With rev-vdW-DF2, we obtain for ZnBaOTe in R3m, No. 160 a magnetic moment of 0.00 μB per formula unit.
With optB86b-vdW, we obtain for ilmenite AgSbO3 in R-3 a magnetic moment of 0.00 μB per formula unit.
With r²SCAN+rVV10, we obtain for Sr3Pt2 in R-3 a magnetic moment of 0.00 μB per formula unit.
With optB88-vdW, we obtain for NiPt2Fe in Cmmm, No. 65 a magnetic moment of 4.67 μB per formula unit.